At the MACE-MPA-0 (machine-learned potential) level, AuNiSb (F-43m) shows a volume of the unit cell of 226.7 Å³ and a number of formula units Z of 4.
At the HSE12 level, HfAg8 (I4/mmm) shows a unit-cell volume of 326.3 Å³ and a number of formula units Z of 2.
At the PBEsol level, K2NiF4-type Sr2VO4 shows a cell volume V (Z = 2) of 179.5 Å³.
At the r2SCAN level, Cr2RuPt9 (P4/mmm) shows a cell volume (Z = 1) of 179.3 Å³.
According to PET-OMat-S (machine-learned potential), Y4SiGeS2 (Cmmm) has a unit cell volume of 371.5 Å³ and a number of atoms in the cell of 16.
According to PBEsol, LuHfN2 (I41/amd) has a volume of the conventional unit cell (16 atoms) of 192.5 Å³.
According to OFR2, molybdenum diiodide (Cmce) has a unit-cell volume (Z = 24) of 2578 Å³ and a volume per atom of 35.81 Å³.
At the PBEsol level, Li2NbBiO6 (R3) shows a volume of the unit cell (hexagonal axes) of 766.1 Å³ and a number of formula units Z of 6.
According to r2SCAN, rutile tungsten dioxide (P42/mnm) has a cell volume V of 66.58 Å³, a number of atoms in the cell of 6 and a volume per atom of 11.10 Å³.
At the r2SCAN+rVV10 level, RbAu4Sb12 (Im-3) shows a conventional cell volume (Z = 2) of 943.5 Å³.
According to r2SCAN, Re6BC2 (P63/mmc) has a unit-cell volume of 209.9 Å³ and a number of atoms in the cell of 18.
At the MEAM (force field) level, FeCo4 (I4/m) shows a conventional cell volume of 112.7 Å³ and a number of formula units Z of 2.
At the PBE level, CuAu-type InGaP2 shows a volume of the unit cell of 94.14 Å³, a number of formula units Z of 1 and a volume per atom of 23.54 Å³.
At the r2SCAN+rVV10 level, Cd3Te2S (Imm2) shows a unit cell volume of 373.0 Å³, a number of formula units Z of 2 and a volume per atom of 31.08 Å³.
At the r2SCAN level, lanthanum diantimonide (Cmcm) shows a cell volume (12 atoms) of 360.8 Å³.
According to PBEsol, CaIr2In2 (P21/m) has a cell volume V of 215.3 Å³ and a number of atoms in the cell of 10.
According to PBEsol, Cu2InGaO4 (P-3m1) has a unit cell volume of 98.11 Å³ and a number of formula units Z of 1.
According to r2SCAN+rVV10, Cd2Ge2P3Sb (C2) has a conventional cell volume of 387.0 Å³, a number of formula units Z of 2 and a volume per atom of 24.19 Å³.
According to PET-OMAD-S+D3(BJ) (machine-learned potential), BiSb5Te6 (P3m1) has a cell volume V (Z = 1) of 356.2 Å³ and a volume per atom of 29.69 Å³.
At the rev-vdW-DF2 level, HfZrI4Cl2 (C2) shows a unit cell volume of 551.4 Å³ and a number of formula units Z of 2.
According to r2SCAN, CsNaS (P63/mmc) has a cell volume V (Z = 2) of 194.0 Å³.
According to HSE06, Zn6S5Te (C2) has a unit cell volume of 511.2 Å³ and a number of atoms in the cell of 24.
At the r2SCAN level, Ag2MnSbS4 (I-42m) shows a conventional cell volume (16 atoms) of 384.0 Å³ and a volume per atom of 24.00 Å³.
At the LDA level, Sn3TeSe5 (P3m1) shows a unit cell volume of 231.5 Å³ and a number of formula units Z of 1.